## Gd6CoCl10 (space group P-1)
r2SCAN+rVV10 shifted to the HSE06 gap results
calculated absorption onset energy minus bandgap: 0.31 eV
threshold energy for direct absorption of 10 per micrometer: 1.35 eV
optical absorption coefficient for vertical transitions at a wavelength of 589 nm: 13 per μm
theoretical maximum power conversion efficiency of a 0.5 μm thick solar cell from direct absorption: 23.8 %

## HgZnS2 (space group P3m1)
r2SCAN shifted to the HSE06 gap results
calculated absorption onset energy minus bandgap: 0.03 eV
threshold energy for direct absorption of 10 per micrometer: 2.94 eV
optical absorption coefficient for vertical transitions at a wavelength of 589 nm: 5.5 per μm
theoretical maximum power conversion efficiency of a 0.5 μm thick solar cell from direct absorption: 30.8 %

## CsMn2SnBr8 (space group P-3)
r2SCAN+U+rVV10 shifted to the HSE06 gap results
calculated absorption onset energy minus bandgap: 0.84 eV
threshold energy for direct absorption of 10 per micrometer: 2.00 eV
optical absorption coefficient for vertical transitions at a wavelength of 589 nm: 8.3 per μm
theoretical maximum power conversion efficiency of a 0.5 μm thick solar cell from direct absorption: 9.3 %

## Ca2ZnAsP (space group Cmc2_1)
r2SCAN shifted to the HSE06 gap results
calculated absorption onset energy minus bandgap: 0.33 eV
threshold energy for direct absorption of 10 per micrometer: 2.80 eV
optical absorption coefficient for vertical transitions at a wavelength of 589 nm: 2.8 per μm
theoretical maximum power conversion efficiency of a 0.5 μm thick solar cell from direct absorption: 18.9 %

## Na3GeTe3 (space group P2_1/c)
r2SCAN+rVV10 shifted to the HSE06 gap results
calculated absorption onset energy minus bandgap: 0.03 eV
threshold energy for direct absorption of 10 per micrometer: 2.40 eV
optical absorption coefficient for vertical transitions at a wavelength of 589 nm: 1.2 per μm
theoretical maximum power conversion efficiency of a 0.5 μm thick solar cell from direct absorption: 20.3 %

## TiV7O12 (space group P1)
r2SCAN+U shifted to the HSE06 gap results
calculated absorption onset energy minus bandgap: 0.08 eV
threshold energy for direct absorption of 10 per micrometer: 1.18 eV
optical absorption coefficient for vertical transitions at a wavelength of 589 nm: 23 per μm
theoretical maximum power conversion efficiency of a 0.5 μm thick solar cell from direct absorption: 30.5 %

## Fe7O2F14 (space group P-1)
r2SCAN+U shifted to the HSE06 gap results
calculated absorption onset energy minus bandgap: 0.20 eV
threshold energy for direct absorption of 10 per micrometer: 3.98 eV
optical absorption coefficient for vertical transitions at a wavelength of 589 nm: 0.20 per μm
theoretical maximum power conversion efficiency of a 0.5 μm thick solar cell from direct absorption: 17.2 %

## SrCd4O5 (space group I4/m)
r2SCAN shifted to the HSE06 gap results
calculated absorption onset energy minus bandgap: 1.05 eV
threshold energy for direct absorption of 10 per micrometer: 3.22 eV
optical absorption coefficient for vertical transitions at a wavelength of 589 nm: 0.00 per μm
theoretical maximum power conversion efficiency of a 0.5 μm thick solar cell from direct absorption: 6.7 %

## Rb2NaPaTe4 (space group P2/m)
r2SCAN+rVV10 shifted to the HSE06 gap results
calculated absorption onset energy minus bandgap: 0.20 eV
threshold energy for direct absorption of 10 per micrometer: 2.06 eV
optical absorption coefficient for vertical transitions at a wavelength of 589 nm: 9.5 per μm
theoretical maximum power conversion efficiency of a 0.5 μm thick solar cell from direct absorption: 23.5 %

## BaHg2F8 (space group I422)
r2SCAN shifted to the HSE06 gap results
calculated absorption onset energy minus bandgap: 0.03 eV
optical absorption coefficient for vertical transitions at a wavelength of 589 nm: 0.00 per μm
theoretical maximum power conversion efficiency of a 0.5 μm thick solar cell from direct absorption: 3.0 %

## Cu2HgI3Br (space group Cm)
r2SCAN+rVV10 shifted to the HSE06 gap results
calculated absorption onset energy minus bandgap: 0.03 eV
threshold energy for direct absorption of 10 per micrometer: 2.47 eV
optical absorption coefficient for vertical transitions at a wavelength of 589 nm: 5.8 per μm
theoretical maximum power conversion efficiency of a 0.5 μm thick solar cell from direct absorption: 27.8 %

## CuZn2F8 (space group P-1)
r2SCAN+rVV10 shifted to the HSE06 gap results
calculated absorption onset energy minus bandgap: 0.05 eV
threshold energy for direct absorption of 10 per micrometer: 1.68 eV
optical absorption coefficient for vertical transitions at a wavelength of 589 nm: 3.8 per μm
theoretical maximum power conversion efficiency of a 0.5 μm thick solar cell from direct absorption: 29.5 %